FeNi$_{3}$ (100) on SrO (100)
functional: r2SCAN+rVV10
minimum atom–atom distance between film and substrate: 2.11 angstrom
interface dipole potential: 3.69 eV

lithium ytterbium indium germanide LiYb$_{2}$InGe$_{2}$ [Pnma, #62]
functional: r2SCAN
partial DOS of Yb 5d states at E$_{F}$ per eV and Yb atom: 0.094
partial DOS of Yb 4f states at E$_{F}$ per eV and Yb atom: 0.30
partial DOS of In 5s states at E$_{F}$ per eV and In atom: 0.011
partial DOS of In 5p states at E$_{F}$ per eV and In atom: 0.034
partial DOS of Ge 4s states at E$_{F}$ per eV and Ge atom: 0.005
partial DOS of Ge 4p states at E$_{F}$ per eV and Ge atom: 0.060

Ca1 Mg5 N6 O2 Ta2 [Imm2, #44]
functional: r2SCAN
hydrostatic piezoelectric coefficient d$_{h}$: 10.4 pC/N
highest piezoelectric charge constant in shear: 162.4 pC/N
maximum thickness-shear electromechanical coupling coefficient k²: 61.6 %

MnCu$_{6}$Zn intermetallic [C2/m, #12]
functional: r2SCAN
partial DOS of Mn 3d states at E$_{F}$ per eV and Mn atom: 0.37
partial DOS of Cu 3d states at E$_{F}$ per eV and Cu atom: 0.074
partial DOS of Zn 3d states at E$_{F}$ per eV and Zn atom: 0.007

TaPd [P4/nmm], +1.6% uniaxial strain along [100]
functional: SevenNet-0 (machine-learned potential)
remark: without LO-TO splitting
highest optical phonon frequency at Γ: 188 1/cm

strontium calcium selenide SrCaSe$_{2}$ [P4/nmm, #129]
functional: HSE06
calculated minimum direct energy gap: 2.99 eV
calculated band gap with SOC: 2.85 eV
calculated lowest direct energy gap with spin–orbit effects: 2.85 eV

titanium tin oxide TiSn$_{2}$O$_{4}$ [P4$_{2}$/mbc, #135], Ti$_\text{i}$ center
functional: r2SCAN with HSE06 band edges
zero-phonon line for hole capture in charge state +3: 1.33 eV
Franck-Condon shift d$_{FC}$ for capture of a hole by a center of charge +3: 0.62 eV
average phonon energy for hole capture in charge state +3: 62 meV
lower-bound estimate of the Huang–Rhys parameter S for hole trapping in charge state +3: 10.0
peak photon energy emitted if hole capture by the +3 charge state is radiative: 0.72 eV

Cu2MoS4 [P-42m], at 600 K
functional: r2SCAN+rVV10
median heat-carrier speed in the most thermally conductive direction: 2.2 km/s
median lifetime of heat-carrying phonons along the direction of highest thermal conductivity: 7.0 ps